Q: What does r²SCAN give for Ti2WRh9 [#123]?
A: The E_above_hull is 0.0 meV atom⁻¹, the cohesive energy per atom is 6.08 eV/atom, the density of states at the Fermi energy is 0.53 per eV per atom, the bare electronic specific heat coefficient γ is 15.1 mJ/(mol K²), the mass per unit volume is 11.92 g/cm^3 and the formation enthalpy with spin-orbit coupling is -0.550 eV/atom.

Task: estimate the r²SCAN result for BaCa3Zn3 [#166].
Answer: E_above_hull 81 meV atom⁻¹, cohesive energy per atom 1.95 eV/atom, density of states at the Fermi energy 0.55 per eV per atom, bare electronic specific heat coefficient γ 9.10 mJ/(mol K²) and mass per unit volume 3.46 g/cm^3